| Formula | System | Method | Remark | E_f (q = -2) [eV] | E_f (q = -3) [eV] | E_f (q = -4) [eV] |
|---|---|---|---|---|---|---|
| glassy Hf33.33O66.67 | carbon interstitial, mean of the sampled sites, Fermi energy at the valence band edge, relative to graphitic carbon | r2SCAN meta-GGA | the same calculation in HSE06 failed its lab check; a learned potential made the glass | 10.16 | 13.72 | 16.60 |